Calculated properties

Q: What does r²SCAN give for MgSiAsP [Cc]?
A: The cell volume (Z = 4) is 353.1 Å³.

Q: What does vdW-DF-cx give for Hg8In [C2/m]?
A: The cell volume is 439.6 Å³ and the number of atoms in the cell is 18.

Q: What does MACE-MPA-0 (machine-learned potential) give for CoNi3PtGe [P3m1]?
A: The cell volume is 73.52 Å³, the number of formula units Z is 1 and the volume per atom is 12.25 Å³.

Task: estimate the r²SCAN result for CoRhPd2As2 [P-4m2].
Answer: cell volume (Z = 1) 87.84 Å³ and volume per atom 14.64 Å³

Task: estimate the GGA-PBEsol result for Y5Ge4 [C2/m].
Answer: cell volume (18 atoms) 413.5 Å³

Task: estimate the MACE-MPA-0+D3(BJ) (machine-learned potential) result for Ga2S3 [Cmc21].
Answer: cell volume (Z = 4) 400.0 Å³

Q: What does SCAN+rVV10 give for thortveitite-type Mg2P2O7?
A: The cell volume (22 atoms) is 229.8 Å³.

Q: What does PET-OMat-S (machine-learned potential) give for Hg2Pb3S3Se2 [Imm2]?
A: The cell volume (20 atoms) is 521.9 Å³.

Task: estimate the MACE-MPA-0 (machine-learned potential) result for PdSi2 [Pnnm].
Answer: cell volume (Z = 2) 96.64 Å³

Q: What does HSE12s give for CdTl4Sb4Te [R3m]?
A: The cell volume (hexagonal axes) is 1101 Å³ and the number of atoms in the cell is 30.

Task: estimate the r2SCAN+rVV10 result for BaSr2PbS4 [Imma].
Answer: cell volume 907.5 Å³ and number of formula units Z 4

Q: What does r²SCAN give for IrAsSe [P213]?
A: The cell volume is 213.0 Å³ and the number of atoms in the cell is 12.

Q: What does rVV10 give for Zr2Sn3S4Se6 [P3m1]?
A: The cell volume (15 atoms) is 380.7 Å³ and the volume per atom is 25.38 Å³.

Q: What does PET-OMat-S (machine-learned potential) give for TiAl [C2/m]?
A: The cell volume is 130.3 Å³ and the number of atoms in the cell is 8.

Task: estimate the MACE-MPA-0 (machine-learned potential) result for FeTaO4 [F222].
Answer: cell volume (Z = 4) 308.5 Å³ and volume per atom 12.85 Å³

Q: What does MACE-MPA-0 (machine-learned potential) give for RbLaMg2O4 [P4/mmm]?
A: The cell volume is 129.3 Å³ and the number of formula units Z is 1.

Q: What does HSEsol give for V3Al [P63/mmc]?
A: The cell volume is 107.5 Å³ and the number of atoms in the cell is 8.

Task: estimate the PET-MAD-S 1.6 (machine-learned potential) result for In2Ga3Sb5 [R3m].
Answer: cell volume (hexagonal axes) 940.7 Å³, number of atoms in the cell 30 and volume per atom 31.36 Å³

Task: estimate the r²SCAN result for Ce2MnRuSi2 [P-4m2].
Answer: cell volume 115.0 Å³ and number of atoms in the cell 6

Q: What does HSE06 give for Sr4Ti4Ge5O22 [P21/c]?
A: The cell volume (70 atoms) is 884.8 Å³.

Task: estimate the r2SCAN+rVV10 result for GaSb-I.
Answer: cell volume (8 atoms) 227.8 Å³ and volume per atom 28.48 Å³

Task: estimate the GGA-PBEsol result for PbZrSe3 [Pnma].
Answer: cell volume 526.3 Å³ and number of formula units Z 4

Q: What does r2SCAN+rVV10 give for Pb2F7 [I4/m]?
A: The cell volume is 550.1 Å³ and the number of formula units Z is 4.

Q: What does r²SCAN give for Si3GeO8 [P1]?
A: The cell volume is 193.5 Å³ and the number of formula units Z is 1.